Calculated properties

r2SCAN+U run on Sr2CrO4Cl [Pbcm] finished: √⟨u_a²⟩ of Cl at 298 K = 0.140 angstrom, square root of the b-axis mean-square displacement of Cl at 298 K = 0.162 angstrom, u_rms,∥c(Cl, 298 K) = 0.109 angstrom, √⟨u_a²⟩ of O at 298 K = 0.096 angstrom, square root of the b-axis mean-square displacement of O at 298 K = 0.097 angstrom, u_rms,∥c(O, 298 K) = 0.101 angstrom
r2SCAN meta-GGA run on Li4Ta3NbO12 [R3] finished: u_rms,∥c(O, 298 K) = 0.079 angstrom, rms vibrational amplitude of oxygen in a direction perpendicular to c at 298 K = 0.076 angstrom